DFT results

tetragonal BaAgZr₂F₁₁ [I4₁/a]
functional: DFT (r2SCAN)
conduction-band effective mass: 44.00 m_0

monoclinic C₂H₆Ca [P2₁/c]
functional: HSE06+D3(BJ)
conduction-band effective mass: 0.73 m_0

tetragonal FrRb₂NbTe₄ [I4̄2m]
functional: LAK
conduction-band effective mass: 0.79 m_0

triclinic Mg₆S₃OSe₂ [P1]
functional: DFT-PBEsol
conduction-band effective mass: 0.23 m_0

rhombohedral CsInI₂ [R3̄m]
functional: mBEEF
conduction-band effective mass: 0.55 m_0

cubic Cs₂EuSnCl₆ [Fm3̄m]
functional: r²SCAN+rVV10
conduction-band effective mass: 0.60 m_0

Na3PuO4(O2) [P21/c]
functional: DFT (r2SCAN)
conduction-band effective mass: 17.00 m_0

ZnAlPSe [R3m]
functional: DFT-PBEsol
remark: doubtful
conduction-band effective mass: 0.14 m_0

trigonal InYAl₂N₄ [P3m1]
functional: mBJ
conduction-band effective mass: 0.35 m_0

Mg2Zn2S2TeSe [Pm]
functional: DFT-PBEsol
conduction-band effective mass: 0.17 m_0

cubic LiAg₂AlF₆ [Fm3̄m]
functional: DFT (r2SCAN)
conduction-band effective mass: 0.48 m_0

monoclinic CdAl₄O₇ [C2/c]
functional: DFT (r2SCAN)
conduction-band effective mass: 0.43 m_0